DFT results

SiNF in Pmn21, #31 was studied in r2SCAN+rVV10 and r2SCAN, where its largest shear thickness coupling k2 equals 0.3 %, its largest clamped film e31f equals 0.12 C/m² and its largest harvesting figure equals 0.28 GPa.
Within r2SCAN+rVV10 and r2SCAN, Cu2BeSnTe4 in I-4, #82 is found to have a largest shear thickness coupling k2 of 0.1 %, a largest clamped film e31f of 0.10 C/m² and a largest harvesting figure of 0.1 GPa.